Q: What does a learned potential, harmonic, on a structure that the potential relaxed and DFT didn't give for Zr5S8 (zirconium sulfide) in R-3m?
A: The lowest optical phonon at Γ (negative if imaginary) by a learned potential is 90 cm⁻¹, the highest phonon at Γ without the LO shift by a learned potential is 396 cm⁻¹, the lowest phonon among the waves that double the cell (negative if imaginary) by a learned potential is -77 cm⁻¹, the most imaginary phonon (negative, or 0 if there is none) by a learned potential is -77 cm⁻¹ and the top of the phonon spectrum by a learned potential is 396 cm⁻¹.

Q: What does DFT (r2SCAN) give for In2Al3N3P2 in R3m (-3% uniaxial strain along [0001])?
A: The theoretical band gap is 0.00 eV.

Task: estimate the r2SCAN+rVV10 result for the random-alloy phase of CdSeTe (37.5% Te) in P63mc.
Answer: mean nearest neighbour distances (Cd–Se) 2.66 Å and mean nearest neighbour distances (Cd–Te) 2.80 Å

Task: estimate the DFT (r2SCAN) result for intermetallic Ca3Zn9In2Ga in Fmm2.
Answer: volume 20.1 Å³/atom

Task: estimate the r2SCAN+rVV10 result for 121Sb Mössbauer spectroscopy of Ag5SbTe6 in C2/m.
Answer: isomer shift against InSb (Sb) -3.94 mm/s, quadrupole coupling (Sb) -0.77 mm/s, field gradient Vzz (Sb) 1.75 ×10²¹ V/m² and field gradient's asymmetry (Sb) 0.67

Q: What does DFT (r2SCAN) give for intermetallic EuPb in P4/mmm?
A: The field gradient Vzz (Eu) is -6.45 ×10²¹ V/m², the field gradient's asymmetry (Eu) is 0.00, the quadrupole coupling size (Eu) is 141 MHz, the highest NQR line (Eu) is 42.2 MHz, the field gradient Vzz (Pb) is -51.6 ×10²¹ V/m² and the field gradient's asymmetry (Pb) is 0.00.

Task: estimate the r2SCAN+rVV10 result for Bi(0001) deposited on BaO-terminated BaZrO3(001).
Answer: spacing 2.87 Å

Task: estimate the hybrid DFT (HSE06) result for a (110) slab of BrClPb in Pnma (3.9-Å-thick slab).
Answer: surface energy 0.10 J/m2

Q: What does DFT (LDA) give for a (100) slab of C3HfSi2 in Imm2 (9.6-Å-thick slab) (remark: doubtful: it includes the strain energy of another functional's geometry)?
A: The surface energy is 2.17 J/m2.

Q: What does DFT (r2SCAN) give for intermetallic PdCu5Al2 in Pbam?
A: The density is 7.93 g/cm³, the energy above competing phases is 41 meV/atom, the cohesive energy is 4.14 eV/atom and the states at Fermi level is 0.33 per eV per atom.

Task: estimate the DFT (r2SCAN) result for TiNb2B6 (titanium niobium boride) in P6/mmm.
Answer: mean Bader basin volume (Ti) 8.4 Å³, mean Bader basin volume (Nb) 11.3 Å³ and mean Bader basin volume (B) 8.3 Å³

Q: What does DFT (r2SCAN) give for AgAlS3SnTe in P1?
A: The formation energy is -0.62 eV/atom.

Q: What does DFT (r2SCAN) give for intermetallic Ba3PdSn3 in C2/m?
A: The states at the Fermi level is 0.26 per eV per atom.

Q: What does r2SCAN+U give for Gd2Mo3O12 in P-421m?
A: The theoretical least direct gap is 4.08 eV.

Task: estimate the DFT (r2SCAN) result for half-Heusler PdSbY in F-43m (at T = 300 K).
Answer: cubic forces at classical thermal displacements percent of harmonic 16, four phonon percent of heat carrying phonons scattering 10 and tunnelling percent of conductivity 1

Task: estimate the r2SCAN with HSE06 band edges result for N_O in lanthanum pyrosilicate in P1 (1a (0.56, 0.63, 0.11)).
Answer: emission width at 300 K (electron capture at charge 0) 0.80 eV